Calculated properties

compound  symmetry  theory  volume of the unit cell (Z = 2) [Å³]
ReMo3O12  Im-3m  PBEsol+U  431.1